First-principles data

Q: What does r2SCANh give for K2TiO3 [Cmc21]?
A: The unit cell volume is 454.6 Å³ and the number of formula units Z is 4.

Task: estimate the DFT-r2SCAN result for Mg₅Hg₂Se₃Te₄ [No. 160].
Answer: unit cell volume (hexagonal axes, 42 atoms) 1301 Å³ and volume per atom 30.97 Å³

Q: What does DFT-r2SCAN give for olivine Mn₂GeS₄?
A: The unit cell volume is 566.7 Å³ and the number of atoms in the cell is 28.

Task: estimate the PET-OMat-S (machine-learned potential) result for MgCoPt₂B [No. 123].
Answer: unit cell volume 67.71 Å³ and number of atoms in the cell 5

Q: What does r2SCAN+rVV10 give for SbTe₃ [No. 123]?
A: The unit cell volume (4 atoms) is 125.3 Å³ and the volume per atom is 31.33 Å³.

Q: What does r2SCAN+rVV10 give for PtSi2P4 [P2/m]?
A: The unit cell volume is 265.6 Å³ and the number of formula units Z is 2.

Q: What does r2SCAN+rVV10 give for Tl3ScNp2Te6 [C2/m]?
A: The unit cell volume (24 atoms) is 821.0 Å³.

Q: What does DFT (LDA) give for bcc Fe?
A: The unit cell volume is 20.88 Å³ and the number of atoms in the cell is 2.

Task: estimate the DFT-r2SCAN result for Tl₂Ni₃PdSe₆ [No. 164].
Answer: unit cell volume 266.5 Å³ and number of formula units Z 1

Task: estimate the DFT-PBE result for Nb2ZrTi2N5 [Cm].
Answer: unit cell volume (Z = 2) 212.5 Å³ and volume per atom 10.63 Å³

Q: What does DFT-PBEsol give for MgCdSi₂As₄ [No. 82]?
A: The unit cell volume is 376.6 Å³, the number of atoms in the cell is 16 and the volume per atom is 23.53 Å³.

Q: What does DFT-r2SCAN give for Na₂BePbP₂ [No. 156]?
A: The unit cell volume (Z = 1) is 130.9 Å³.

Q: What does DFT-r2SCAN give for PtNi₃B₂ [No. 42]?
A: The unit cell volume is 229.1 Å³ and the number of formula units Z is 4.

Task: estimate the AM05 result for MoPt₃ [No. 139].
Answer: unit cell volume (8 atoms) 118.5 Å³

Task: estimate the DFT-r2SCAN result for Zr₂PtPd [No. 65].
Answer: unit cell volume (Z = 2) 147.8 Å³ and volume per atom 18.48 Å³

Task: estimate the MACE-MPA-0 (machine-learned potential) result for CoAg₆Al [No. 123].
Answer: unit cell volume (Z = 1) 133.8 Å³

Task: estimate the DFT-PBEsol result for rock-salt TiC.
Answer: unit cell volume 79.13 Å³ and number of atoms in the cell 8

Q: What does DFT-r2SCAN give for Co₃Sn₅Sb [No. 10]?
A: The unit cell volume is 385.0 Å³ and the number of atoms in the cell is 18.

Q: What does PBE+U give for Eu₂Mn₃O₅ [No. 71]?
A: The unit cell volume (Z = 2) is 280.4 Å³ and the volume per atom is 14.02 Å³.

Q: What does r2SCAN+rVV10 give for BaY₂Te₄ [No. 62]?
A: The unit cell volume is 989.5 Å³, the number of formula units Z is 4 and the volume per atom is 35.34 Å³.

Task: estimate the DFT-r2SCAN result for BaAu₄In [No. 12].
Answer: unit cell volume (24 atoms) 574.8 Å³

Q: What does DFT-PBEsol give for MgAl₄As₄Se [No. 160]?
A: The unit cell volume (hexagonal axes) is 703.3 Å³ and the number of atoms in the cell is 30.

Q: What does r2SCAN+rVV10 give for BaSeF [No. 12]?
A: The unit cell volume is 289.3 Å³ and the number of atoms in the cell is 12.

Task: estimate the DFT-PBEsol result for RbCl₂ [No. 139].
Answer: unit cell volume (Z = 4) 409.1 Å³